| crystal | symmetry | case | theory | defect formation energy [eV] |
|---|---|---|---|---|
| ZrSnHf2Si4O16 | Immm | neutral Hf-on-Si antisite (site 2 of 2), 24-atom cell, from the pure elements | r2SCAN+rVV10 | -2.48 |
| As$_{2}$SiZn | I2$_{1}$2$_{1}$2$_{1}$, orthorhombic | Zn$_{Si}^{0}$ defect, biaxial ε$_{∥}$ = -1%, (100) plane in the ordered lattice's basis, cell size 32 atoms, μ$_{i}$ at pure-element values | GGA-PBEsol | 1.00 |